First-principles data

r2SCAN gives Ti$_{2}$NiIr (space group Fm$\bar{3}$m, cubic) an interband ε$_{2}$ at 3 eV of 26 and an interband ε$_{2}$ at 5 eV of 18. r2SCAN+rVV10 gives Mn$_{5}$PtAs$_{2}$ (space group P4/nmm, tetragonal) a formation energy of -0.45 eV per atom.